First-principles data

PET-OMat-S (machine-learned potential) gives MnRuPdAl (space group F-43m) (remark: not the ground state) a lowest optical phonon at the zone centre (negative if imaginary) of 174.9 cm⁻¹.
PET-MAD-S 1.6 (machine-learned potential) predicts that rhombohedral Pb2Cd2S3Se (space group R-3m) ([1-100]–[0001] shear strain: +3.6%) has a lowest optical phonon at the zone centre (negative if imaginary) of 40.98 cm⁻¹.
LDA predicts that SrPbSb2O4Cl2 (space group Amm2) has a lowest optical phonon at the zone centre (negative if imaginary) of 83.02 cm⁻¹.
HSE predicts that tetragonal Pt2CoAl3 (space group P4/mmm) ([110] axis strained by +1.5%, remaining dimensions unchanged) has a lowest optical phonon at the zone centre (negative if imaginary) of 46.49 cm⁻¹.
PET-OMat-S (machine-learned potential) gives cubic TaMn4Rh (space group F-43m) a lowest optical phonon at the zone centre (negative if imaginary) of 105.1 cm⁻¹.
GGA-PBEsol gives tetragonal LaRhSi3 (space group I4mm) a lowest optical phonon at the zone centre (negative if imaginary) of 130.1 cm⁻¹.
PET-MAD-S 1.6 (machine-learned potential) predicts that tetragonal Ti3Nb2Pd (space group P4/mmm) has a lowest optical phonon at the zone centre (negative if imaginary) of 92.50 cm⁻¹.
HSE predicts that orthorhombic Ti2AgAl3 (space group Cmmm) (biaxial ε∥ = -0.75%, (010) plane) has a lowest optical phonon at the zone centre (negative if imaginary) of 116.2 cm⁻¹.
PET-OMAD-S+D3(BJ) (machine-learned potential) predicts that rhombohedral MgTl2Se4 (space group R-3m) has a lowest optical phonon at the zone centre (negative if imaginary) of 21.53 cm⁻¹.
HSE predicts that AcGaF6 (space group R-3m) (at 12 GPa) has a lowest optical phonon at the zone centre (negative if imaginary) of -104.4 cm⁻¹.
PET-OMat-S (machine-learned potential) gives Ga2AlNSb2 (space group P3m1) a lowest optical phonon at the zone centre (negative if imaginary) of 23.88 cm⁻¹.
MACE-MPA-0 (machine-learned potential) gives TiCr5 (space group C2/m) a lowest optical phonon at the zone centre (negative if imaginary) of 165.7 cm⁻¹.
PET-OMat-S (machine-learned potential) predicts that TiZrCrMo3 (space group R3m) has a lowest optical phonon at the zone centre (negative if imaginary) of 162.9 cm⁻¹.
GGA-PBEsol gives Rb2CaZnF6 (space group Fm-3m) (on the lattice of Rb2CaCdF6) a lowest optical phonon at the zone centre (negative if imaginary) of 56.71 cm⁻¹, a mean electronic relative permittivity of 2.270, a long-wavelength refractive index (mean over directions) of 1.507 and a birefringence (extraordinary less ordinary index) of 0.000.
HSE gives InAl3P3Sb (space group Pmm2) (+1.5% biaxial strain in the (001) plane) a lowest optical phonon at the zone centre (negative if imaginary) of 68.44 cm⁻¹.
GFN1-xTB (tight binding) gives orthorhombic In5PAs3Sb (space group Imm2) a lowest optical phonon at the zone centre (negative if imaginary) of -25.58 cm⁻¹.